Simulation summary

At the SevenNet-0 (machine-learned potential) level, Mg₃CdB₈ in P6/mmm, No. 191 shows a unit cell volume of 120.6 Å³ and a number of formula units Z of 1.
According to PET-OMat-S (machine-learned potential), FeCo₃Ni₃ in I4mm, No. 107 has a volume of the conventional unit cell (Z = 2) of 152.7 Å³ and a volume per atom of 10.91 Å³.
At the SevenNet-l3i5+D3(BJ) (machine-learned potential) level, Hf₃Te₂SeH₃I₃ in Cm, No. 8 shows a unit cell volume of 499.1 Å³ and a number of atoms in the cell of 24.
At the DFT (PBEsol) level, Li₂BaO₂ in P-3m1, No. 164 shows a unit cell volume of 68.15 Å³, a number of formula units Z of 1 and a volume per atom of 13.63 Å³.
According to r2SCAN meta-GGA, V₂BeB in Amm2, No. 38 has a volume of the unit cell (Z = 2) of 77.84 Å³.
According to optB86b-vdW, Ba2TiO4 in P21/c has a unit-cell volume (Z = 4) of 491.7 Å³.
At the r2SCAN meta-GGA level, LiV₃O₈ in P2₁/m, No. 11 shows a cell volume V of 269.8 Å³, a number of atoms in the cell of 24 and a volume per atom of 11.24 Å³.
According to r2SCAN meta-GGA, BaCl₄ in P-1, No. 2 has a cell volume V of 293.0 Å³, a number of atoms in the cell of 10 and a volume per atom of 29.30 Å³.
According to r2SCAN meta-GGA, CaY₃Mg₂ in P4/mmm, No. 123 has a unit cell volume of 186.3 Å³ and a number of atoms in the cell of 6.
According to r2SCAN meta-GGA, Ge₂SeTe in I-42d, No. 122 has a cell volume V (16 atoms) of 485.0 Å³.
At the PBE+D3(BJ) level, W₃TaS₂Se₆ in Pm, No. 6 shows a unit cell volume of 235.1 Å³, a number of formula units Z of 1 and a volume per atom of 19.59 Å³.
At the MACE-MPA-0 (machine-learned potential) level, NiRuF6 in P312 shows a volume of the unit cell of 96.98 Å³ and a number of formula units Z of 1.